CsEu2F7 [Cmmm] was studied in the free ion's multiplets, where its free f ion's effective moment at 300 K equals 3.1 μB.